Formula; Symmetry; System; Functional; Result
C12H13NO3; P21; -; r2SCAN+rVV10; "electron effective mass mn* (density of states) 10 m₀; effective density of states at the conduction band edge at 300 K 8.1e+20 cm^-3; energy separation to the next conduction band 0.32 eV; hole effective mass mp* 15 m₀; effective hole mass for density of states calculations 13 m₀; valence-band effective DOS at 300 K 1.2e+21 cm^-3"
Al3BN2P2; P3m1; -; r2SCAN+D3(BJ)-ATM; average volume per atom 13.0 Å³/atom
In2BaTe4; Cccm; temperature: 300 K; r2SCAN+rVV10; "frequency at which the normalised accumulated lattice thermal conductivity reaches 50% 27 cm^-1; frequency at which the normalised accumulated lattice thermal conductivity reaches 90% 73 cm^-1"
Sm2Co2Ga; Immm; element: Ga; r²SCAN; "electric field gradient Vzz at the Ga site 5.78 10²¹ V/m²; Ga quadrupolar asymmetry parameter ηQ 0.56; ⁶⁹Ga quadrupole coupling constant 23.88 MHz; ⁶⁹Ga nuclear quadrupole resonance frequency 12.55 MHz"
PtMg3H6; Cmc21; -; r²SCAN; "electron effective mass mn* (density of states) 2.9 m₀; effective density of states at the conduction band edge at 300 K 1.2e+20 cm^-3; energy separation to the next conduction band 0.23 eV; hole effective mass mp* 0.75 m₀; effective hole mass for density of states calculations 1.1 m₀; valence-band effective DOS at 300 K 3.1e+19 cm^-3"
NaFr3Cl4; Amm2; -; r2SCAN+rVV10; "EFG tensor eigenvalue Vzz for Na -1.20 ×10²¹ V/m²; EFG asymmetry parameter η at the Na site 0.55; Na quadrupolar coupling magnitude 3.01 MHz; maximum sodium nuclear quadrupole resonance (NQR) frequency 1.58 MHz"
Ir5ZnGa4; P4/mmm; -; r²SCAN; "optical dielectric constant (real part, 633 nm) 1.8; imaginary part of the relative permittivity at 633 nm 17"
Y2ZnIn3; Pmm2; -; r²SCAN; "R(450 nm) 54 %; R(550 nm) 56 %; R(633 nm) 53 %; R(650 nm) 53 %"